First-principles data

HfO2 (space group Pca21), Sr on Hf's site next to interstitial H by PBE0 (remark: the host may rearrange around Sr_Hf–H_i(+1)) => binding energy (> 0 is attractive) for Sr<sub>Hf</sub><sup>0</sup> + H<sub>i</sub><sup>+1</sup> -> (Sr<sub>Hf</sub>-H<sub>i</sub>)<sup>+1</sup> 0.24 eV